First-principles data

According to r2SCAN, AlInN2 (Pmc2_1) has a κ_L along a at 300 K (BTE, r2SCAN) of 97.33 W/m-K, a b-axis lattice thermal conductivity at 300 K from the Boltzmann transport equation with r2SCAN of 62.57 W/m-K, a r2SCAN BTE lattice thermal conductivity along c at 300 K of 65.95 W/m-K, a r2SCAN BTE mean free path Λ_50 at 50% thermal conductivity accumulation at 300 K of 421.2 nm, a mean κ_lat at 300 K with no phonon–isotope scattering (r2SCAN phonon BTE) of 75.77 W/m-K and a fractional four-phonon contribution to the inverse lifetime of heat-carrying phonons at 300 K from Boltzmann transport theory at the r2SCAN level of 4.0 %.
According to r2SCAN, antiperovskite BiCa3N (Pm-3m) has a κ_L along a at 300 K (BTE, r2SCAN) of 5.12 W/m-K, a b-axis lattice thermal conductivity at 300 K from the Boltzmann transport equation with r2SCAN of 5.12 W/m-K, a r2SCAN BTE lattice thermal conductivity along c at 300 K of 5.12 W/m-K, a r2SCAN BTE mean free path Λ_50 at 50% thermal conductivity accumulation at 300 K of 9.2 nm, a mean κ_lat at 300 K with no phonon–isotope scattering (r2SCAN phonon BTE) of 5.18 W/m-K and a fractional four-phonon contribution to the inverse lifetime of heat-carrying phonons at 300 K from Boltzmann transport theory at the r2SCAN level of 7.9 %.
At the r²SCAN+rVV10 level, stannite CuZn2InS4 (I-42m) shows a κ_L along a at 300 K (BTE, r2SCAN) of 14.56 W/m-K, a b-axis lattice thermal conductivity at 300 K from the Boltzmann transport equation with r2SCAN of 14.56 W/m-K, a r2SCAN BTE lattice thermal conductivity along c at 300 K of 14.15 W/m-K, a r2SCAN BTE mean free path Λ_50 at 50% thermal conductivity accumulation at 300 K of 218.6 nm, a mean κ_lat at 300 K with no phonon–isotope scattering (r2SCAN phonon BTE) of 14.67 W/m-K and a fractional four-phonon contribution to the inverse lifetime of heat-carrying phonons at 300 K from Boltzmann transport theory at the r2SCAN level of 18.4 %.
According to r2SCAN, CaFe2O4-type In2SrO4 has a κ_L along a at 300 K (BTE, r2SCAN) of 5.64 W/m-K, a b-axis lattice thermal conductivity at 300 K from the Boltzmann transport equation with r2SCAN of 10.53 W/m-K, a r2SCAN BTE lattice thermal conductivity along c at 300 K of 5.19 W/m-K, a r2SCAN BTE mean free path Λ_50 at 50% thermal conductivity accumulation at 300 K of 34.5 nm, a mean κ_lat at 300 K with no phonon–isotope scattering (r2SCAN phonon BTE) of 7.15 W/m-K and a fractional four-phonon contribution to the inverse lifetime of heat-carrying phonons at 300 K from Boltzmann transport theory at the r2SCAN level of 4.3 %.
According to r²SCAN+rVV10, AlGeSe3 (P-31m) has a κ_L along a at 300 K (BTE, r2SCAN) of 8.76 W/m-K, a b-axis lattice thermal conductivity at 300 K from the Boltzmann transport equation with r2SCAN of 8.76 W/m-K, a r2SCAN BTE lattice thermal conductivity along c at 300 K of 1.60 W/m-K, a r2SCAN BTE mean free path Λ_50 at 50% thermal conductivity accumulation at 300 K of 73.3 nm, a mean κ_lat at 300 K with no phonon–isotope scattering (r2SCAN phonon BTE) of 6.47 W/m-K and a fractional four-phonon contribution to the inverse lifetime of heat-carrying phonons at 300 K from Boltzmann transport theory at the r2SCAN level of 3.4 %.